crystal  method  remark  result
PbZrO₃/KNbO₃ heterojunction, strained to Ba₀.₅Pb₀.₅SnO₃ (001)  a dielectric-dependent hybrid+SOC  -  hole barrier from the first layer into the second layer 0.531 eV; theoretical band gap of the first layer 3.570 eV; theoretical band gap of the second layer 2.692 eV
La₀.₅Bi₀.₅AlO₃/LaAlO₃ heterojunction, strained to LaAlO₃ (001)  a dielectric-dependent hybrid+SOC  -  hole barrier from the first layer into the second layer 0.457 eV; theoretical band gap of the first layer 4.157 eV; theoretical band gap of the second layer 5.680 eV
Al₀.₅₆₂₅Ga₀.₄₃₇₅As₀.₆₂₅P₀.₃₇₅/Ge heterojunction, strained to Ge (110)  HSE06+SOC  -  hole barrier from the first layer into the second layer -1.072 eV; theoretical band gap of the first layer 1.973 eV; theoretical band gap of the second layer 0.716 eV
InAlP (In content 43.75%)/GaAs heterojunction, strained to GaAs (001)  HSE06+SOC  -  hole barrier from the first layer into the second layer -0.803 eV; theoretical band gap of the first layer 2.18 eV; theoretical band gap of the second layer 1.30 eV
β-Ga2O3/β-Al0.25In0.25Ga1.5O3 on β-Ga2O3(010)  a dielectric-dependent hybrid+SOC  this method failed a lab check: barrier for holes  hole barrier from the first layer into the second layer -0.028 eV
Ge/Al₀.₁₈₇₅Ga₀.₈₁₂₅P₀.₅Sb₀.₅ heterojunction, strained to Ge (110)  HSE06+SOC  -  hole barrier from the first layer into the second layer 0.318 eV; theoretical band gap of the first layer 0.716 eV; theoretical band gap of the second layer 1.050 eV
AlGaN (Al content 75%)/AlGaN (Al content 25%) heterojunction, strained to Al₀.₉₃₇₅Ga₀.₀₆₂₅N (101̄0)  HSE06+SOC  this method failed a lab check: barrier for holes  hole barrier from the first layer into the second layer -0.452 eV
In0.1875Ga0.8125As0.9375Sb0.0625/MgS0.6875Se0.3125 on MgS0.6875Se0.3125(110)  HSE06+SOC  -  hole barrier from the first layer into the second layer 2.360 eV; theoretical band gap of the first layer 0.852 eV; theoretical band gap of the second layer 3.971 eV
La₀.₅Bi₀.₅YO₃/BaZr₀.₂₅Sn₀.₇₅O₃ heterojunction, strained to BaZr₀.₂₅Sn₀.₇₅O₃ (001)  a dielectric-dependent hybrid+SOC  -  hole barrier from the first layer into the second layer 1.625 eV; theoretical band gap of the first layer 4.043 eV; theoretical band gap of the second layer 4.646 eV
BaSnO₃/SrHfO₃ heterojunction, strained to NdScO₃ (001)  a dielectric-dependent hybrid+SOC  -  hole barrier from the first layer into the second layer -0.174 eV; theoretical band gap of the first layer 3.632 eV; theoretical band gap of the second layer 6.321 eV
SiGe (Ge content 25%)/SiGe (Ge content 46.875%) heterojunction, strained to Si₀.₇₅Ge₀.₂₅ (001)  HSE06+SOC  -  hole barrier from the first layer into the second layer -0.221 eV; theoretical band gap of the first layer 1.020 eV; theoretical band gap of the second layer 0.920 eV
KNbO₃/SrZr₀.₂₅Ti₀.₇₅O₃ heterojunction, strained to SrTiO₃ (001)  a dielectric-dependent hybrid+SOC  -  hole barrier from the first layer into the second layer 0.092 eV; theoretical band gap of the first layer 2.983 eV; theoretical band gap of the second layer 3.737 eV
Ge/Al₀.₅Ga₀.₅As₀.₅P₀.₅ heterojunction, strained to GaAs (110)  HSE06+SOC  -  hole barrier from the first layer into the second layer 1.07 eV; theoretical band gap of the first layer 0.711 eV; theoretical band gap of the second layer 1.98 eV
β-AlGaO₃/β-(Al₀.₇₅Ga₀.₂₅)₂O₃ heterojunction, strained to β-Al₀.₅Ga₁.₅O₃ (001)  a dielectric-dependent hybrid+SOC  this method failed a lab check: barrier for holes  hole barrier from the first layer into the second layer 0.213 eV
Mg0.125Zn0.875O/Cd0.0625Zn0.9375O on GaN(10−10)  HSE06+SOC  this method failed a lab check: barrier for holes  hole barrier from the first layer into the second layer -0.147 eV
β-(Al0.75In0.25)2O3/β-Ga2O3 heterojunction, strained to β-(Al0.75In0.25)2O3 (2̄01)  a dielectric-dependent hybrid+SOC  this method failed a lab check: barrier for holes  hole barrier from the first layer into the second layer -0.071 eV